Computed values

When Sn2InI5 (space group #140) is calculated with r²SCAN+rVV10, the energy offset between the first and second valence bands is 0.10 eV. When LaCa2LiTe4 (space group #10) is calculated with r²SCAN+rVV10, the energy offset between the first and second valence bands is 0.00 eV.